Simulation summary

Crystal, Space group, Case, Functional, Result
La6CoIn2, P-62m, -, r2SCAN, mass per unit volume 6.64 g/cc; decomposition energy (negative if stable) 64 meV per atom; E_coh 3.99 eV/atom; density of states at the Fermi energy 1.10 per eV per atom
BaIrGa6, P4/mmm, "La substituting for Ba, 1 in 4", r2SCAN, ΔE_sub -0.80 eV